DFT results

formula	space group	case	functional	E_ads(C) from RPBE [eV]
rock-salt ZrN	Fm-3m	(100) surface	RPBE	2.72